First-principles data

formula, space group, method, remark, intrinsic thermopower at room temperature with a scattering rate proportional to the density of states [μV K⁻¹], intrinsic thermopower at 600 K with a scattering rate proportional to the density of states [μV K⁻¹], intrinsic thermopower at 900 K with a scattering rate proportional to the density of states [μV K⁻¹]
ordered CdTe0.5Se0.5, "P3m1, No. 156", r2SCAN+SOC, "The undoped crystal's own electrons and holes change the coefficient by 10 μV/K or more up to 10¹⁸ per cm³ at 600 K and up to 10¹⁹ at 900 K, and the second set's often at heavier doping and lower temperature too. Those values, of which some even have their sign reversed, hang on the gap, and on giving electrons and holes the same relaxation time. r2SCAN usually makes a gap too narrow. HSE06 gives these bands a gap of 0.78 eV", -735, -384, -264